{"compound": "Y3MoO6", "space_group": "#148", "system": "Ti substitutional on Y, 8.33% Ti", "method": "DFT-r2SCAN", "remark": "doubtful", "net magnetic moment of the simulation cell (spin only) [μ_B]": 11, "largest on-site spin moment [μ_B]": 1.954}
{"compound": "GaAl5As3Sb3", "space_group": "#156", "system": "S substitutional on As (next to 1 Al and 3 Ga), 1 in 12", "method": "PBE0", "remark": "doubtful: the k-mesh, or the interpolation on it, may be too coarse", "net magnetic moment of the simulation cell (spin only) [μ_B]": 0.000, "largest on-site spin moment [μ_B]": 0.037}
{"compound": "BiO2", "space_group": "P-1", "system": "Pd substituting for Bi (6-fold site), 1 in 12", "method": "DFT-r2SCAN", "net magnetic moment of the simulation cell (spin only) [μ_B]": 1, "largest on-site spin moment [μ_B]": 0.204}
{"compound": "Sr5Cu2O8", "space_group": "#139", "system": "neutral Sr vacancy defect (site 1 of 2), 45-atom cell", "method": "OFR2", "remark": "doubtful: the moment doesn't fit the electron count, so bands are partly filled on this k-mesh", "net magnetic moment of the simulation cell (spin only) [μ_B]": 1.812, "largest on-site spin moment [μ_B]": 0.089}
{"compound": "CdFe2O4", "space_group": "#141", "system": "neutral Fe vacancy defect, 28-atom cell", "method": "MS1", "net magnetic moment of the simulation cell (spin only) [μ_B]": 2, "largest on-site spin moment [μ_B]": 4.087}
{"compound": "ordered In0.875Al0.125P0.875As0.125", "space_group": "#6", "system": "neutral P vacancy defect (site 2 of 7), 32-atom cell", "method": "MVS", "remark": "doubtful", "net magnetic moment of the simulation cell (spin only) [μ_B]": 0.333, "largest on-site spin moment [μ_B]": 0.060}
{"compound": "gurimite (Ba3V2O8)", "system": "Ru substitutional on vanadium, 1 in 8", "method": "DFT-PBEsol", "net magnetic moment of the simulation cell (spin only) [μ_B]": 1, "largest on-site spin moment [μ_B]": 0.450}
{"compound": "CsCuS", "space_group": "#63", "system": "neutral Cu vacancy defect, 36-atom cell", "method": "DD-r2SCANH", "net magnetic moment of the simulation cell (spin only) [μ_B]": 1, "largest on-site spin moment [μ_B]": 0.176}